DFT results

Co3Pd5 (P4/mmm); DFT-PBEsol; unit cell volume (Z = 1) 105.3 Å³
Li4NbO4 (I4/m); MACE-MPA-0 (machine-learned potential); unit-cell volume 197.2 Å³; number of atoms in the cell 18
MoRh2Zn (P4/mmm); HISS; volume of the unit cell 54.67 Å³; number of formula units Z 1
CsHF2 (R-3m); SevenNet-l3i5 (machine-learned potential); unit cell volume (hexagonal axes, 12 atoms) 279.6 Å³
Hg3S4Sn (P-43m); MACE-MPA-0 (machine-learned potential); unit cell volume (Z = 1) 232.6 Å³; volume per atom 29.07 Å³
LiMg4CoF12 (P21212); DFT (r2SCAN); unit cell volume 389.5 Å³; number of formula units Z 2
CoGaIrZn (F-43m); AM05; cell volume (16 atoms) 200.6 Å³
N5TiZr4 (R-3m); DFT-PBEsol; unit-cell volume (hexagonal axes, 30 atoms) 339.6 Å³; volume per atom 11.32 Å³
GeIrSi2Sr (Fmm2); DFT-PBEsol; conventional cell volume (20 atoms) 372.3 Å³
GaLaO3 (Pcca); r²SCAN+rVV10; conventional cell volume 280.6 Å³; number of atoms in the cell 20
MgFe(CO3)2 (R-3); r²SCAN+rVV10; cell volume V (hexagonal axes, Z = 3) 280.5 Å³
K2LiP2Rb3 (R-3m); hybrid DFT (HSE06); conventional cell volume (hexagonal axes) 778.3 Å³; number of formula units Z 3